First-principles data

Task: estimate the r²SCAN+U and HSE06 result for TlCrO3 (space group Pnma).
Answer: static dielectric constant κ 22.2

Q: What does r2SCAN give for anti-bixbyite magnesium phosphide?
A: The static dielectric constant κ is 11.0.

Q: What does r²SCAN and HSE06 give for Sr3IrO6 (space group R-3)?
A: The static dielectric constant κ is 11.6.

Q: What does PBEsol give for K₂AuH (space group R3̄m)?
A: The static dielectric constant κ is 8.2.

Q: What does r2SCAN give for epsilon-vanadyl phosphate (space group Cc)?
A: The static dielectric constant κ is 12.2.

Task: estimate the r2SCAN result for YAgSe₂ (space group C2/m).
Answer: static dielectric constant κ 13.5

Q: What does LDA give for Na₂InGaS₄ (space group I4̄)?
A: The static dielectric constant κ is 8.1.

Q: What does r2SCAN give for Ag₂MgGeO₄ (space group I4̄)?
A: The static dielectric constant κ is 9.7.